First-principles data

Q: What does PET-MAD, harmonic, at constant volume, on a structure that the potential relaxed and DFT didn't give for AuIrO₄ (space group R3̄m, no. 166)?
A: The harmonic heat capacity at 298 K by a learned potential is 113.4 J/(mol K).

Task: estimate the r²SCAN result for K₂YHfS₄ (space group P2/m, no. 10).
Answer: energy above hull 41 meV/atom, cohesive energy 4.91 eV/atom, states at Fermi level 0.31 per eV per atom, unenhanced Sommerfeld coefficient 5.84 mJ/(mol K²), density 4.13 g/cm³ and formation energy with spin-orbit coupling -1.909 eV/atom

Q: What does r²SCAN give for Am₄CmN₅ (space group I4/m, no. 87)?
A: The energy above hull is 2 meV/atom, the cohesive energy is 5.04 eV/atom, the states at Fermi level is 0.82 per eV per atom, the unenhanced Sommerfeld coefficient is 2.32 ×10⁻⁴ k_B/K per atom, the density is 13.65 g/cm³ and the net moment is 31 μB per formula unit.

Q: What does r²SCAN give for SmAg₂In (space group Fm3̄m, no. 225)?
A: The isochoric heat capacity (50 K) is 58.0 J/(mol K), the isochoric heat capacity (100 K) is 85.2 J/(mol K), the isochoric heat capacity (200 K) is 96.0 J/(mol K), the isochoric heat capacity (298 K) is 98.0 J/(mol K), the isochoric heat capacity (600 K) is 99.2 J/(mol K) and the isochoric heat capacity (1000 K) is 99.6 J/(mol K).

Task: estimate the r2SCAN+rVV10 result for CaLaAu2Sb2 (space group P63/mmc).
Answer: energy above hull 20 meV/atom, cohesive energy 4.27 eV/atom, states at Fermi level 0.34 per eV per atom, unenhanced Sommerfeld coefficient 4.86 mJ/(mol K²), density 8.65 g/cm³ and formation energy with spin-orbit coupling -1.002 eV/atom

Q: What does r²SCAN give for FeB-type LaSi (space group Pnma)?
A: The isochoric heat capacity (50 K) is 15.4 J/(mol K), the isochoric heat capacity (100 K) is 31.6 J/(mol K), the isochoric heat capacity (200 K) is 43.6 J/(mol K), the isochoric heat capacity (298 K) is 46.8 J/(mol K), the isochoric heat capacity (600 K) is 49.0 J/(mol K) and the isochoric heat capacity (1000 K) is 49.6 J/(mol K).

Task: estimate the PBEsol+DMFT result for HfNb4N5 (space group I4/m).
Answer: electronic heat capacity coefficient γ 7.86 mJ/(mol K²)

Task: estimate the r²SCAN result for PaInGe₂ (space group P4/mmm, no. 123).
Answer: energy above hull 0.0 meV/atom, cohesive energy 4.50 eV/atom, states at Fermi level 0.77 per eV per atom, unenhanced Sommerfeld coefficient 7.28 mJ/(mol K²), density 9.71 g/cm³ and formation energy with spin-orbit coupling -0.377 eV/atom

Task: estimate the r²SCAN result for ordered Mg₀.₅Cd₀.₅S (space group R3m, no. 160).
Answer: isochoric heat capacity (50 K) 12.8 J/(mol K), isochoric heat capacity (100 K) 25.8 J/(mol K), isochoric heat capacity (200 K) 40.2 J/(mol K), isochoric heat capacity (298 K) 45.0 J/(mol K), isochoric heat capacity (600 K) 48.6 J/(mol K) and isochoric heat capacity (1000 K) 49.4 J/(mol K)

Q: What does r²SCAN give for LaTc₂C₂ (space group Fddd, no. 70)?
A: The energy above hull is 21 meV/atom, the cohesive energy is 6.56 eV/atom, the states at Fermi level is 0.41 per eV per atom, the unenhanced Sommerfeld coefficient is 4.85 mJ/(mol K²) and the density is 8.25 g/cm³.

Q: What does r2SCAN+rVV10 give for Sr₂PtP (space group P2₁/m, no. 11)?
A: The energy above hull is 114 meV/atom, the cohesive energy is 4.42 eV/atom, the states at Fermi level is 0.50 per eV per atom, the unenhanced Sommerfeld coefficient is 4.76 mJ/(mol K²), the density is 6.41 g/cm³ and the formation energy with spin-orbit coupling is -1.009 eV/atom.

Q: What does r²SCAN give for HfRh4Zn2Sn (space group P4/mmm)?
A: The energy above hull is 0.0 meV/atom, the cohesive energy is 5.03 eV/atom, the states at Fermi level is 0.19 per eV per atom, the unenhanced Sommerfeld coefficient is 3.68 mJ/(mol K²), the density is 11.62 g/cm³ and the formation energy with spin-orbit coupling is -0.734 eV/atom.

Q: What does r²SCAN give for Sr2Pt8Ge (space group Amm2)?
A: The energy above hull is 0.0 meV/atom, the cohesive energy is 5.52 eV/atom, the states at Fermi level is 0.48 per eV per atom, the unenhanced Sommerfeld coefficient is 12.5 mJ/(mol K²), the density is 14.32 g/cm³ and the formation energy with spin-orbit coupling is -0.668 eV/atom.

Q: What does r²SCAN give for Ca2PtAu3Ge4 (space group P-4m2)?
A: The energy above hull is 69 meV/atom, the cohesive energy is 4.08 eV/atom, the states at Fermi level is 0.43 per eV per atom, the unenhanced Sommerfeld coefficient is 10.1 mJ/(mol K²), the density is 9.51 g/cm³ and the formation energy with spin-orbit coupling is -0.528 eV/atom.

Task: estimate the r²SCAN result for Y₂MgInN (space group P4/mmm, no. 123).
Answer: energy above hull 84 meV/atom, cohesive energy 4.44 eV/atom, states at Fermi level 0.06 per eV per atom, unenhanced Sommerfeld coefficient 0.75 mJ/(mol K²) and density 5.38 g/cm³

Task: estimate the r²SCAN result for MnRhTiTe₄ (space group P1, no. 1).
Answer: energy above hull 79 meV/atom, cohesive energy 3.78 eV/atom, states at Fermi level 0.36 per eV per atom, unenhanced Sommerfeld coefficient 5.88 mJ/(mol K²), density 6.93 g/cm³ and formation energy with spin-orbit coupling -0.571 eV/atom

Q: What does r²SCAN give for Y6ZnIn5 (space group Cmmm)?
A: The energy above hull is 28 meV/atom, the cohesive energy is 3.76 eV/atom, the states at Fermi level is 0.47 per eV per atom, the unenhanced Sommerfeld coefficient is 13.3 mJ/(mol K²) and the density is 6.29 g/cm³.

Task: estimate the r²SCAN result for Y2Au2Sn3 (space group Cmcm).
Answer: energy above hull 183 meV/atom, cohesive energy 4.20 eV/atom, states at Fermi level 0.30 per eV per atom, unenhanced Sommerfeld coefficient 4.97 mJ/(mol K²), density 9.28 g/cm³ and formation energy with spin-orbit coupling -0.648 eV/atom

Q: What does r2SCAN+rVV10 give for In2Pa2S5 (space group Cmce)?
A: The energy above hull is 102 meV/atom, the cohesive energy is 5.17 eV/atom, the states at Fermi level is 0.20 per eV per atom, the unenhanced Sommerfeld coefficient is 4.32 mJ/(mol K²), the density is 6.43 g/cm³ and the formation energy with spin-orbit coupling is -1.347 eV/atom.

Task: estimate the r²SCAN result for Y₂Ru₃Si₅ (space group Ibam, no. 72).
Answer: energy above hull 8 meV/atom, cohesive energy 5.94 eV/atom, states at Fermi level 0.16 per eV per atom, unenhanced Sommerfeld coefficient 3.7 mJ/(mol K²) and density 6.37 g/cm³

Task: estimate the PBEsol+DMFT result for TiTaSTe3 (space group P3m1).
Answer: electronic heat capacity coefficient γ 10.806 mJ/(mol K²)

Q: What does r2SCAN+rVV10 give for TbAgTe₂ (space group P4̄2₁m, no. 113)?
A: The isochoric heat capacity (50 K) is 58.0 J/(mol K), the isochoric heat capacity (100 K) is 84.8 J/(mol K), the isochoric heat capacity (200 K) is 95.6 J/(mol K), the isochoric heat capacity (298 K) is 98.0 J/(mol K), the isochoric heat capacity (600 K) is 99.2 J/(mol K) and the isochoric heat capacity (1000 K) is 99.6 J/(mol K).

Q: What does r2SCAN+U give for MnAl₂TeO₈ (space group Cmmm, no. 65)?
A: The vibrational entropy (50 K) is 2 J/(mol K), the vibrational entropy (100 K) is 20 J/(mol K), the vibrational entropy (200 K) is 83 J/(mol K), the vibrational entropy (298 K) is 151 J/(mol K), the vibrational entropy (600 K) is 317 J/(mol K) and the vibrational entropy (1000 K) is 460 J/(mol K).

Task: estimate the r²SCAN result for Ca3Ir2Ga3 (space group Pnma).
Answer: energy above hull 0.0 meV/atom, cohesive energy 4.32 eV/atom, states at Fermi level 0.45 per eV per atom, unenhanced Sommerfeld coefficient 8.56 mJ/(mol K²), density 6.82 g/cm³ and formation energy with spin-orbit coupling -0.689 eV/atom